First-principles data

[r2SCAN] Ir₄Ta₄CaBa₃ (I4mm): conventional cell volume (24 atoms) = 642.6 Å³
[r2SCAN+rVV10] AuPdSi (P6̄2m): conventional cell volume (9 atoms) = 136.8 Å³
[r2SCAN+rVV10] In₂AgAsSe₂ (I4̄m2): conventional cell volume (Z = 2) = 333.6 Å³
[PET-OMat-S+D3(BJ) (machine-learned potential)] ScHg₂AgSe₃S (Cm): conventional cell volume = 435.2 Å³, number of atoms in the cell = 16, volume per atom = 27.20 Å³
[r2SCAN] Ti3W10C13 (P63/mmc): conventional cell volume = 533.5 Å³, number of atoms in the cell = 52
[r2SCAN] GaBiO₃ (Pm): conventional cell volume = 65.15 Å³, number of formula units Z = 1
[SevenNet-l3i5 (machine-learned potential)] ordered Nb₀.₅Ta₀.₅C (P4/mmm): conventional cell volume (4 atoms) = 45.34 Å³
[r2SCAN+D3] olivine-type Cd₂GeO₄ (Pnma): conventional cell volume (28 atoms) = 380.8 Å³
[PET-OMat-S (machine-learned potential)] Co6ZrVGe5 (P-6m2): conventional cell volume (Z = 1) = 170.2 Å³
[r2SCAN] ZnNiDy (P6̄2m): conventional cell volume = 156.2 Å³, number of formula units Z = 3
[r2SCAN+rVV10] Cd₃(OH)₆·2H₂O (C2/m): conventional cell volume (42 atoms) = 375.5 Å³
[HISS] MoSi₅Sn₆ (P3m1): conventional cell volume (12 atoms) = 329.0 Å³